Calculated properties

Compound, Space group, System, Theory, Result
L12 TiRh3, -, -, PET-OMat-S (machine-learned potential), lowest optical-branch frequency at the BZ center (negative for an imaginary mode) 161.8 cm⁻¹
cubic Ta3AlC, Pm-3m, -, PET-OMAD-S (machine-learned potential), longitudinal acoustic velocity (polycrystalline average) 4.766 km/s; isotropic aggregate V_S 2.133 km/s; Debye temperature Θ_D from the average sound velocity 289.0 K
hexagonal Pd3Co3GeSi2, P-6, "collinear AFM, moments changing sign from one (0001) plane to the next", PBE, net magnetization 0.00 μB per atom
orthorhombic PtI2, Pnnm, -, r²SCAN+D4, mean atomic volume 35.8 Å³ per atom
tetragonal Ag2HgF4, P43212, -, r²SCAN+rVV10, mean atomic volume 14.2 Å³ per atom
ZrAlFe4, Pmma, 2 + 2 superlattice, EAM (force field), B_0 173 GPa
rhombohedral Ta2VB6, R-3m, -, PBE, DOS within ~0.4 eV of E_F 0.409 states/eV per atom; G_Hill 207.5 GPa; Young's modulus (Voigt–Reuss–Hill average) 504.3 GPa; maximum phonon frequency at Γ (simulation cell) 858.1 cm⁻¹; mixing energy relative to TaB2 and VB2 in the P6/mmm structure 10.11 meV/atom; polycrystalline Poisson's ratio ν (Hill average) 0.215
hexagonal NaPbP, P63mc, -, "r²SCAN, of the electrons alone, at long wavelengths", birefringence 0.577; refr. index 3.215